AgCrP2Se6 (space group C2)
functional: r2SCAN+rVV10
interlayer sliding barrier: 1.42 meV Å⁻²

trigonal SbAsTe$_{3}$ (space group P31c)
functional: r2SCAN+rVV10
interlayer sliding barrier: 0.63 meV Å⁻²

β-iron(II) selenide (space group P4/nmm)
functional: r2SCAN+rVV10
interlayer sliding barrier: 6.57 meV Å⁻²
sliding barrier ΔE$_{slide}$ (larger value if there are two inequivalent gaps): 6.57 meV Å⁻²

Ni11Ge2Se4 (space group P4mm)
functional: r2SCAN+rVV10
interlayer sliding barrier: 9.43 meV Å⁻²
sliding barrier ΔE$_{slide}$ (larger value if there are two inequivalent gaps): 9.43 meV Å⁻²

SbS2 (space group C2/m)
functional: rev-vdW-DF2
interlayer sliding barrier: 3.02 meV Å⁻²

triclinic Ta$_{2}$SiTe$_{4}$ (space group P$\bar{1}$)
functional: r2SCAN+rVV10
interlayer sliding barrier: 2.10 meV Å⁻²

NbSe2 (space group Pmmn)
functional: r2SCAN+rVV10
interlayer sliding barrier: 2.67 meV Å⁻²
sliding barrier ΔE$_{slide}$ (larger value if there are two inequivalent gaps): 2.67 meV Å⁻²

2H-gadolinium diiodide
functional: r2SCAN+rVV10
interlayer sliding barrier: 1.18 meV Å⁻²